Computed values

Compound; Space group; Method; Remark; Result; measured
TmSb; Pm-3m; r2SCAN+rVV10; 4f levels left out; "energy above the convex hull 444 meV atom⁻¹; DOS at the Fermi level 0.45 per eV per atom; Sommerfeld parameter γ from the bare DOS at EF 2.14 mJ/(mol K²); density ρ 9.33 g cm⁻³; ΔHf (incl. SOC) -0.885 eV/atom"; -
β-HgS; -; r2SCAN+rVV10; -; "energy above the convex hull 42 meV atom⁻¹; atomisation energy per atom 2.11 eV/atom; DOS at the Fermi level 0.004 per eV per atom; Sommerfeld parameter γ from the bare DOS at EF 0.018 mJ/(mol K²); density ρ 7.54 g cm⁻³; ΔHf (incl. SOC) -0.211 eV/atom"; cohesive energy = 95 kcal/mol (four-coordinate structure), density = 7.712 g/cm³ (sphalerite, 298 K, X-ray density), formation enthalpy = -0.278 eV/atom (metacinnabar, 298.15 K)
tetragonal Ga1 Hf1 Rh6; P4/mmm, tetragonal; r2SCAN; -; "energy above the convex hull 31 meV atom⁻¹; atomisation energy per atom 5.77 eV/atom; DOS at the Fermi level 0.78 per eV per atom; Sommerfeld parameter γ from the bare DOS at EF 14.72 mJ/(mol K²); density ρ 12.45 g cm⁻³; ΔHf (incl. SOC) -0.541 eV/atom"; -
rhombohedral Au2 Bi1 Ge1; R3̄m, rhombohedral; r2SCAN; -; "energy above the convex hull 78 meV atom⁻¹; atomisation energy per atom 3.18 eV/atom; DOS at the Fermi level 0.41 per eV per atom; Sommerfeld parameter γ from the bare DOS at EF 3.84 mJ/(mol K²); density ρ 12.69 g cm⁻³; ΔHf (incl. SOC) 0.090 eV/atom"; -